First-principles data

full-Heusler MnCo2Sn by PET-OMat-S (machine-learned potential) → unit cell volume 214.7 Å³, number of formula units Z 4
cubic Zr7Nb2N9 in Fm-3m by r²SCAN → unit cell volume 2540 Å³, number of formula units Z 12
CoAl7 in Fm-3m by SOGGA → unit cell volume 469.3 Å³, number of atoms in the cell 32, volume per atom 14.66 Å³
trigonal WMo3N4 in P-3m1 by LDA → unit cell volume 77.28 Å³, number of formula units Z 1